Computed values

Task: estimate the AMSET without the carriers' screening of phonons (r²SCAN's bands fitted to HSE06's, with spin-orbit coupling) result for ordered Mg0.5Cd0.5Te (space group I-42d, tetragonal) (temperature: 600, bands: hse06, carriers: electrons, doping: 19).
Answer: thermoelectric power from AMSET for 10¹⁹ electrons/cm³ at 600 K -168 μV/K, n-type PF_max at 600 K calculated with AMSET 3.7 μW/(cm K²), peak n-type thermoelectric power factor S²σ at 600 K along the most favorable axis, from AMSET 3.7 μW/(cm K²), AMSET n-type PF_best/PF_worst at 600 K and the optimal doping for the best axis 1.1 and zT_max (n-type, 600 K, assumed κ_lat) 0.19

Q: What does AMSET without the carriers' screening of phonons (r²SCAN's bands fitted to HSE06's, with spin-orbit coupling) give for HfH2S (space group P-3m1, trigonal) (temperature: 600, bands: hse06, carriers: electrons, doping: 19)?
A: The thermoelectric power from AMSET for 10¹⁹ electrons/cm³ at 600 K is -513 μV/K, the n-type PF_max at 600 K calculated with AMSET is 12.6 μW/(cm K²), the peak n-type thermoelectric power factor S²σ at 600 K along the most favorable axis, from AMSET is 17.6 μW/(cm K²), the AMSET n-type PF_best/PF_worst at 600 K and the optimal doping for the best axis is 6.1 and the zT_max (n-type, 600 K, assumed κ_lat) is 0.60.